Computed values

Calculations on Sc2Nb2BiAs [Cmcm] with r2SCAN meta-GGA yield a conventional cell volume (Z = 4) of 490.0 Å³.